Calculated properties

Calculations on tetragonal thallium monosulfide in I4/mcm, no. 140 with HSE06 + spin-orbit coupling yield an undoped electrical conductivity over relaxation time along the a axis at 600 K of 0.00025 ×10¹⁸ per Ω m s, an undoped electrical conductivity over relaxation time along the a axis at 900 K of 0.013 ×10¹⁸ per Ω m s, a ratio of c-axis electrical conductivity to relaxation time at 600 K without doping of 0.00024 ×10¹⁸ per Ω m s and a ratio of c-axis electrical conductivity to relaxation time at 900 K without doping of 0.012 ×10¹⁸ per Ω m s. With r2SCAN + spin-orbit coupling, we obtain for WMoSe4 in P-6m2 (remark: The undoped crystal's own electrons and holes change the coefficient by 10 μV/K or more up to 10¹⁸ per cm³ at 900 K, and the second set's often at heavier doping and lower temperature too. Those values hang on the gap, and on giving electrons and holes the same relaxation time. r2SCAN usually makes a gap too narrow. HSE06 gives these bands a gap of 1.30 eV) an undoped electrical conductivity over relaxation time along the a axis at 600 K of 0.00076 ×10¹⁸ per Ω m s, an undoped electrical conductivity over relaxation time along the a axis at 900 K of 0.036 ×10¹⁸ per Ω m s, a ratio of c-axis electrical conductivity to relaxation time at 600 K without doping of 0.00045 ×10¹⁸ per Ω m s and a ratio of c-axis electrical conductivity to relaxation time at 900 K without doping of 0.018 ×10¹⁸ per Ω m s. With HSE06 + spin-orbit coupling, we obtain for AgInTe2 in I-42d a relaxation-time-normalized electrical conductivity of the undoped crystal at 600 K of 0.0012 ×10¹⁸ per Ω m s and a relaxation-time-normalized electrical conductivity of the undoped crystal at 900 K of 0.029 ×10¹⁸ per Ω m s. Calculations on CaMgSn in Pnma with r2SCAN + spin-orbit coupling (remark: The undoped crystal's own electrons and holes change the coefficient by 10 μV/K or more up to 10²⁰ per cm³ at 300 K, up to 10²⁰ at 600 K and up to 10²⁰ at 900 K, and the second set's often at heavier doping and lower temperature too. Those values, of which some even have their sign reversed, hang on the overlap, and on giving electrons and holes the same relaxation time. r2SCAN can close a real gap. HSE06 gives these bands no gap) yield an undoped electrical conductivity over relaxation time along the a axis at 300 K of 7.1 ×10¹⁸ per Ω m s, an undoped electrical conductivity over relaxation time along the a axis at 600 K of 9.3 ×10¹⁸ per Ω m s, an undoped electrical conductivity over relaxation time along the a axis at 900 K of 13 ×10¹⁸ per Ω m s, an intrinsic electrical conductivity in the b direction divided by the relaxation time at 300 K of 5.2 ×10¹⁸ per Ω m s, an intrinsic electrical conductivity in the b direction divided by the relaxation time at 600 K of 8.9 ×10¹⁸ per Ω m s and an intrinsic electrical conductivity in the b direction divided by the relaxation time at 900 K of 15 ×10¹⁸ per Ω m s. With HSE06 + spin-orbit coupling, we obtain for Zr<sub>3</sub>Ni<sub>4</sub>Ge<sub>4</sub> in Immm, no. 71 a relaxation-time-normalized electrical conductivity of the undoped crystal at 300 K of 95 ×10¹⁸ per Ω m s, a relaxation-time-normalized electrical conductivity of the undoped crystal at 600 K of 110 ×10¹⁸ per Ω m s and a relaxation-time-normalized electrical conductivity of the undoped crystal at 900 K of 120 ×10¹⁸ per Ω m s. With r2SCAN + spin-orbit coupling, we obtain for O3-NaRhO2 in R-3m (remark: The undoped crystal's own electrons and holes change the coefficient by 10 μV/K or more up to 10¹⁸ per cm³ at 900 K, and the second set's often at heavier doping and lower temperature too. Those values hang on the gap, and on giving electrons and holes the same relaxation time. r2SCAN usually makes a gap too narrow. HSE06 gives these bands a gap of 3.22 eV; The holes are so heavy that they may hop rather than move in bands, which the calculation assumes) an undoped electrical conductivity over relaxation time along the a axis at 900 K of 0.0011 ×10¹⁸ per Ω m s and a ratio of c-axis electrical conductivity to relaxation time at 900 K without doping of 0.00064 ×10¹⁸ per Ω m s. Calculations on KSb<sub>2</sub> in C2/m, no. 12 with r2SCAN + spin-orbit coupling (remark: The undoped crystal's own electrons and holes change the coefficient by 10 μV/K or more up to 10¹⁹ per cm³ at 600 K and up to 10²⁰ at 900 K, and the second set's often at heavier doping and lower temperature too. Those values, of which some even have their sign reversed, hang on the gap, and on giving electrons and holes the same relaxation time. r2SCAN usually makes a gap too narrow. HSE06 gives these bands a gap of 0.64 eV) yield an undoped σ/τ along the least conducting axis at 300 K of 0.00015 ×10¹⁸ per Ω m s, an undoped σ/τ along the least conducting axis at 600 K of 0.033 ×10¹⁸ per Ω m s and an undoped σ/τ along the least conducting axis at 900 K of 0.24 ×10¹⁸ per Ω m s. With r2SCAN + spin-orbit coupling, we obtain for La<sub>2</sub>Pd<sub>2</sub>O<sub>5</sub> in P4<sub>2</sub>/m, no. 84 (remark: The undoped crystal's own electrons and holes change the coefficient by 10 μV/K or more up to 10¹⁸ per cm³ at 900 K, and the second set's often at heavier doping and lower temperature too. Those values hang on the gap, and on giving electrons and holes the same relaxation time. r2SCAN usually makes a gap too narrow. HSE06 gives these bands a gap of 2.84 eV; The holes are so heavy that they may hop rather than move in bands, which the calculation assumes) a relaxation-time-normalized electrical conductivity of the undoped crystal at 900 K of 0.0012 ×10¹⁸ per Ω m s.